Simulation summary

| formula | space group | method | result |
|---|---|---|---|
| monoclinic GeI2SSr4 | P2/m, No. 10 | optB88-vdW | unit cell volume (Z = 1) 286.3 Å³; volume per atom 35.79 Å³ |
| monoclinic GaLaMg2O5 | P2_1/c, No. 14 | r²SCAN | unit cell volume (36 atoms) 398.9 Å³ |
| monoclinic IrNaO8S2 | C2/m, No. 12 | r2SCAN+rVV10 | unit cell volume 284.9 Å³; number of atoms in the cell 24 |
| Cd3SSe2 | P3m1 | SCAN | unit cell volume 164.6 Å³; number of formula units Z 1 |
| trigonal La2O2Se | P-3m1, No. 164 | GGA-PBEsol | unit cell volume (Z = 1) 100.6 Å³ |
| TiZr2TaSi4 | Pmm2 | GGA-PBE | unit cell volume (Z = 1) 134.9 Å³; volume per atom 16.86 Å³ |
| cubic Ag3Ca | Pm-3m, No. 221 | PET-OMAD-S (machine-learned potential) | unit cell volume (Z = 1) 78.55 Å³; volume per atom 19.64 Å³ |
| monoclinic HfS3SeSn | Cm, No. 8 | rev-vdW-DF2 | unit cell volume 283.0 Å³; number of formula units Z 2 |
| Sr2Pt2Zn | C2/c | r²SCAN | unit cell volume 470.8 Å³; number of atoms in the cell 20 |
| SrY2F8 | C2/m | r2SCAN+rVV10 | unit cell volume (22 atoms) 286.0 Å³ |
| wurtzite InSb | P6_3mc, No. 186 | MACE-MPA-0 (machine-learned potential) | unit cell volume (4 atoms) 144.4 Å³ |
| tetragonal Ge4PtRh | P4/mmm, No. 123 | r²SCAN | unit cell volume (6 atoms) 104.8 Å³ |